| Crystal | Space group | Functional | Unit cell volume [Å³] | Number of atoms in the cell |
|---|---|---|---|---|
| Ba | Im-3m | MS2 | 127.3 | 2 |